LaYCu2O4 [P2/m]; GGA-PBEsol (remark: doubtful: it relaxed to a cell whose proportions differ from the given one's by over 8%); volume of the conventional unit cell (Z = 1) 130.9 Å³
orthorhombic Ca$_{3}$Fe$_{2}$CuO$_{8}$ [Pmmm]; r²SCAN; volume of the conventional unit cell (Z = 1) 158.1 Å³; volume per atom 11.29 Å³
orthorhombic Ho$_{3}$Co$_{6}$In$_{5}$ [Immm]; GGA-PBE; volume of the conventional unit cell (28 atoms) 518.3 Å³
trigonal YInAlN$_{3}$ [P3m1]; GGA-PBE; volume of the conventional unit cell 72.50 Å³; number of formula units Z 1